DFT results

cubic La3GaC in Pm-3m, #221 was studied in HSE03, where its D(E) averaged from about 0.2 eV below to about 0.2 eV above EF equals 0.546 states/eV per atom, its GH equals 40.38 GPa, its polycrystalline Young's modulus (Hill) equals 98.45 GPa, its C11 equals 118.0 GPa, its C12 equals 28.58 GPa and its C44 equals 37.74 GPa.

Within WC, trigonal Pt2PdFe3 in P3m1, #156 is found to have a D(E) averaged from about 0.2 eV below to about 0.2 eV above EF of 1.008 states/eV per atom, a spin polarization near EF of -64.29 % and a largest local magnetic moment (spin contribution) of 2.993 μB.

trigonal MoTiGaC in P-3m1, #164 was studied in DFT-r2SCAN, where its D(E) averaged from about 0.2 eV below to about 0.2 eV above EF equals 0.291 states/eV per atom.

MoSi2-type Ti2Pd in I4/mmm, #139 (-1.5% (100) biaxial strain) was studied in DFT-PBEsol, where its D(E) averaged from about 0.2 eV below to about 0.2 eV above EF equals 0.628 states/eV per atom, its average Fermi velocity equals 4.094 10⁵ m/s, its total energy per atom referenced to zero strain equals 5.142 meV per atom and its mean in-plane stress σ∥ (positive = tensile) equals -3.570 GPa.

hexagonal Zr2AlC in P6_3/mmc, #194 (with the lattice vectors of Ta2AlC) was studied in DFT-PBEsol, where its D(E) averaged from about 0.2 eV below to about 0.2 eV above EF equals 0.707 states/eV per atom.

Within DFT-HSE06, hexagonal EuHg3(0001) in P6_3/mmc, #194 (7.6 Å thin film) (remark: not the ground state; doubtful) is found to have a D(E) averaged from about 0.2 eV below to about 0.2 eV above EF of 0.525 states/eV per atom.

Within DFT-PBEsol, Ti3Pd in I4/mmm (remark: doubtful: the average over energy may be far from the value at the Fermi level itself, and can even change the other way) is found to have a D(E) averaged from about 0.2 eV below to about 0.2 eV above EF of 1.562 states/eV per atom.

Within DFT-r2SCAN, ZrPdSi in P-62m is found to have a D(E) averaged from about 0.2 eV below to about 0.2 eV above EF of 0.391 states/eV per atom, a GH of 79.90 GPa, a polycrystalline Young's modulus (Hill) of 207.0 GPa, a total energy with respect to the Pnma structure of 49.68 meV per atom, a Voigt-Reuss-Hill Poisson ratio ν_VRH of 0.295 and a longitudinal sound speed in the polycrystalline material of 6.027 km/s.

trigonal TaPd2P2 in P-3m1, #164 (with the lattice vectors of ZrPd2P2) was studied in DFT-HSE06, where its D(E) averaged from about 0.2 eV below to about 0.2 eV above EF equals 0.359 states/eV per atom.

Within DFT-r2SCAN, cubic Ta3PtN in Pm-3m, #221 is found to have a D(E) averaged from about 0.2 eV below to about 0.2 eV above EF of 0.697 states/eV per atom.

IrCu in R-3m was studied in optB88-vdW, where its D(E) averaged from about 0.2 eV below to about 0.2 eV above EF equals 1.228 states/eV per atom, its average Fermi velocity equals 3.554 10⁵ m/s, its direction-averaged ωp equals 6.799 eV, its ωp (basal plane) equals 7.452 eV, its free-carrier plasma energy in the c direction equals 5.253 eV and its mean ρ0 × λ over crystal directions equals 5.522 10⁻¹⁶ Ω m².

Within rev-vdW-DF2, tetragonal Zr2WSi2 in P4/mbm, #127 (+2.4% (001) biaxial strain) is found to have a D(E) averaged from about 0.2 eV below to about 0.2 eV above EF of 0.342 states/eV per atom, a total energy per atom referenced to zero strain of 19.65 meV per atom and a mean in-plane stress σ∥ (positive = tensile) of 7.507 GPa.

Within r2SCAN+SOC, hexagonal V2GaB in P6_3/mmc, #194 is found to have a D(E) averaged from about 0.2 eV below to about 0.2 eV above EF of 0.342 states/eV per atom.

Within DFT (LDA), Cu2TiN2 in P-3m1 is found to have a D(E) averaged from about 0.2 eV below to about 0.2 eV above EF of 0.159 states/eV per atom, a GH of 103.2 GPa, a polycrystalline Young's modulus (Hill) of 267.1 GPa, a C11 of 409.8 GPa, a C12 of 142.8 GPa and a C13 of 158.9 GPa.

Ir3Co4 in R3m (+1% uniaxial strain along [1-100]) was studied in DFT-r2SCAN, where its D(E) averaged from about 0.2 eV below to about 0.2 eV above EF equals 0.939 states/eV per atom, its spin polarization near EF equals -40.76 % and its largest local magnetic moment (spin contribution) equals 2.029 μB.

Within DFT-PBEsol, hexagonal CaCuP in P6_3/mmc, #194 is found to have a D(E) averaged from about 0.2 eV below to about 0.2 eV above EF of 0.166 states/eV per atom.